Crystal, Space group, System, Functional, Result
Ba-Ni-Cu compound BaNi2Cu3, "P6/mmm, hexagonal", "double counting: fixed, bands: pbesol, kelvin: 600", PBEsol+DMFT at 600 K with a fixed double counting, "magnetic ions' share of the states at the poorer edge of the gap by DMFT, taken as 0 if there is no gap or a wide band sets it 0.00 %; electronic heat capacity coefficient by DMFT 7.08 mJ/(mol K²)"
Ca2La4Sb3N2, "I4/mmm, tetragonal", -, r²SCAN+rVV10, energy above hull 93 meV/atom; cohesive energy 4.96 eV/atom; states at Fermi level 0.28 per eV per atom; unenhanced Sommerfeld coefficient 7.2 mJ/(mol K²); density 5.48 g/cm³; formation energy with spin-orbit coupling -1.391 eV/atom
GaAl2Sb3 (gallium aluminum antimonide), "C222, orthorhombic", -, PET-OMAD-S (machine-learned potential), lowest optical phonon at the zone centre (negative if imaginary) 58.15 cm⁻¹; mean linear thermal expansion coefficient at 300 K 4.535 10⁻⁶/K; mean Grüneisen parameter at 300 K 0.505; heat capacity at constant pressure at 300 K 138.90 J/(mol K); entropy at 298.15 K 208.26 J/(mol K)
Sr2Pd3AlSi4, P-4m2, -, r2SCAN, energy above hull 51 meV/atom; cohesive energy 4.49 eV/atom; states at Fermi level 0.34 per eV per atom; unenhanced Sommerfeld coefficient 8.1 mJ/(mol K²); density 5.64 g/cm³
Sc-Pd-Sn compound Sc3Pd4Sn, "P4/mmm, tetragonal", -, r2SCAN, energy above hull 38 meV/atom; cohesive energy 4.84 eV/atom; states at Fermi level 0.56 per eV per atom; unenhanced Sommerfeld coefficient 10.48 mJ/(mol K²); density 7.94 g/cm³; formation energy with spin-orbit coupling -0.864 eV/atom
ordered Mg0.875Zn0.125, "I4/mmm, tetragonal", -, r2SCAN, energy above hull 43 meV/atom; cohesive energy 1.67 eV/atom; states at Fermi level 0.38 per eV per atom; unenhanced Sommerfeld coefficient 0.89 mJ/(mol K²); density 2.30 g/cm³
Zr4CN3, "Cmmm, orthorhombic", -, PBEsol, lowest optical phonon at the zone centre (negative if imaginary) 149.9 cm⁻¹; mean linear thermal expansion coefficient at 300 K 5.943 10⁻⁶/K; mean Grüneisen parameter at 300 K 1.726; heat capacity at constant pressure at 300 K 157.44 J/(mol K); entropy at 298.15 K 142.72 J/(mol K)
Ta4CrW3N4 (tantalum chromium tungsten nitride), "I4mm, tetragonal", -, PBEsol+DMFT, electronic heat capacity coefficient γ 9.40 mJ/(mol K²)